| formula | space group | system | theory | remark | specific surface energy [J/m2] |
|---|---|---|---|---|---|
| Y2SiS(001) surface | I4_1/amd | 11.3 Å thick layer | PBEsol | - | 0.8 |
| Bi4Au3Sm3(110) surface | I-43d | - | r²SCAN | - | 0.9 |
| Ni3Sn-type Al3La(10-10) surface | - | La termination above Al | r²SCAN | - | 1.0 |
| La5Ge2C2 | Pnma | (001) surface | r2SCAN+rVV10 | perhaps lowered by a distortion | 1.0 |
| ordered In0.4Al0.6N(100) surface | C2 | 14.6 Å thick layer | AM05 | doubtful: it includes the strain energy of another functional's geometry | 2.7 |
| NbTaN(001) surface | P2_1/m | 10.8 Å thick layer | HSE06 | doubtful: it includes the strain energy of another functional's geometry | 3.2 |
| MgK6O4(10-10) surface | P6_3mc | K termination above 2 K | r²SCAN | The ionisation energy lies outside the usual range, so it may be wrong | 0.3 |
| MnGe2F6(011) surface | P2_1/c | a half layer of F termination above Ge, a half layer of F and GeF | r2SCAN+U | - | 0.2 |
| RhRu(10-11) surface | P-3m1 | 9.0 Å thick layer | r²SCAN | - | 3.1 |
| rutile IrO2(100) surface | - | O termination above Ir | r²SCAN | - | 2.4 |
| ScNbO4 | C2/c | (010) surface, 15.7 Å film | MACE-MPA-0 (machine-learned potential) | doubtful: the cells may differ in a second way, such as a distortion that only some of them made, so their differences needn't come from the stated change | 0.9 |
| Zr2RhIrGeTe | Pmm2 | (011) surface | r²SCAN | may be polar | 1.6 |